{"compound": "Ga3PAs2", "space_group": "I-4m2", "method": "DFT (PBEsol)", "volume of the unit cell (Z = 2) [Å³]": 266.3, "volume per atom [Å³]": 22.19}
{"compound": "ErMo2Si2C", "space_group": "P4/mmm", "method": "DFT (r2SCAN)", "volume of the unit cell [Å³]": 92.40, "number of atoms in the cell": 6, "volume per atom [Å³]": 15.40}
{"compound": "Mg4CuAl", "space_group": "I422", "method": "TM", "volume of the unit cell (12 atoms) [Å³]": 226.8}
{"compound": "WTiO4", "space_group": "Cmmm", "method": "DFT (PBE)", "volume of the unit cell (Z = 2) [Å³]": 133.1}
{"compound": "GaSn11", "space_group": "Cm", "method": "PET-MAD-S 1.6 (machine-learned potential)", "volume of the unit cell [Å³]": 641.0, "number of atoms in the cell": 24}
{"compound": "BaCo2(AsO4)2", "space_group": "R-3", "method": "r2SCAN+U", "volume of the unit cell (hexagonal axes) [Å³]": 512.1, "number of formula units Z": 3}
{"compound": "Pd2Ag2Ga7", "space_group": "C2/m", "method": "DFT (r2SCAN)", "volume of the unit cell [Å³]": 362.8, "number of formula units Z": 2}
{"compound": "RhPtCd4", "space_group": "I4/mmm", "method": "DFT (PBE)", "volume of the unit cell (12 atoms) [Å³]": 264.3, "volume per atom [Å³]": 22.03}
{"compound": "ε-TaN", "space_group": "P-62m", "method": "HISS", "volume of the unit cell [Å³]": 66.91, "number of formula units Z": 3}
{"compound": "GeSi3", "space_group": "Cm", "method": "Tersoff (force field)", "volume of the unit cell (24 atoms) [Å³]": 495.4, "volume per atom [Å³]": 20.64}
{"compound": "Ru2Rh3Pt2", "space_group": "C2/m", "method": "r2SCAN+SOC", "volume of the unit cell [Å³]": 197.1, "number of formula units Z": 2}
{"compound": "La3Al", "space_group": "P4/mmm", "method": "DFT (PBE)", "volume of the unit cell [Å³]": 129.2, "number of atoms in the cell": 4}